First-principles data

DFT-r2SCAN run on Gd0.75Er0.25VO4 in No. 141, chemically disordered alloy finished: mean sizes of spin moments in atomic spheres without the 4f moments of Er (Gd) = 6.87 μB